Calculated properties

Task: estimate the DFT-r2SCAN result for GdY2Sc2ZrO12 (P1) (remark: the magnetic order is undecided).
Answer: net magnetic moment 7.00 μB/formula unit

Task: estimate the DFT-r2SCAN result for MnCoIn (I4mm) (remark: another spin order may be lower).
Answer: magnetic moment 5.18 μB/formula unit

Q: What does DFT-r2SCAN give for Li2Ba3Cu2MgGe2SiS12 (P1)?
A: The magnetic moment is 0.00 μB/formula unit.

Task: estimate the DFT-r2SCAN result for CsCaBi (P4/nmm).
Answer: net magnetic moment 0.00 μB per formula unit

Task: estimate the DFT-r2SCAN result for RbPtCu5AlAs2 (P3m1).
Answer: magnetic moment 0.00 μB/formula unit

Q: What does rev-vdW-DF2 give for Sc2NCl2 (R-3m)?
A: The magnetic moment per formula unit is 0.00 μB.

Q: What does r2SCAN+rVV10 give for NaBi3S5 (C2/c)?
A: The magnetic moment is 0.00 μB/formula unit.

Task: estimate the r2SCAN+rVV10 result for Ta3Te2 (P4/nmm).
Answer: total magnetic moment 0.00 μB per formula unit

Q: What does DFT-PBEsol give for CoPd3 (Cmmm) (remark: another spin order may be lower)?
A: The total magnetic moment per formula unit is 3.06 μB.

Task: estimate the DFT-r2SCAN result for Co7Be3B8 (P6/mmm).
Answer: net moment 0.00 μB per formula unit

Q: What does DFT-r2SCAN give for Mg6Zn2TeSe2S5 (P-4m2)?
A: The magnetic moment per formula unit is 0.00 μB.

Task: estimate the r2SCAN+U result for KNaCoO3 (C2/c).
Answer: total magnetic moment per formula unit 0.00 μB

Q: What does DFT-r2SCAN give for Na2Mo3S4 (P-1)?
A: The total magnetic moment is 0.00 μB/formula unit.

Q: What does DFT-r2SCAN give for V3Cr (R-3m)?
A: The magnetic moment per formula unit is 0.00 μB.

Task: estimate the DFT-r2SCAN result for ReMn6Ge (Fm-3m).
Answer: magnetic moment per formula unit 0.00 μB

Task: estimate the DFT-r2SCAN result for WRe4C2N (P-6m2).
Answer: net moment 0.00 μB per formula unit

Q: What does DFT-r2SCAN give for RaBa3Al8O16 (P-31m)?
A: The total spin moment is 0.00 μB/formula unit.

Task: estimate the DFT-r2SCAN result for Al4Ge3 (P-4).
Answer: net moment per formula unit 0.00 μB

Task: estimate the vdW-DF3-opt2 result for Co2TiSi (Fm-3m).
Answer: total magnetic moment 1.98 μB per formula unit

Q: What does DFT-r2SCAN give for Fe4Ni7Pd (P-1)?
A: The net moment is 17.28 μB/formula unit.

Q: What does MGGAC give for EuAgSeF (P4/nmm)?
A: The magnetic moment is 7.00 μB/formula unit.

Q: What does DFT-r2SCAN give for TiTaW2 (Fm-3m)?
A: The total magnetic moment is 0.00 μB per formula unit.

Q: What does DFT-r2SCAN give for AlNbN2 (P63mc)?
A: The magnetic moment is 0.00 μB/formula unit.

Q: What does DFT-r2SCAN give for BiSn2Te2 (I4/mmm)?
A: The net magnetic moment is 0.00 μB per formula unit.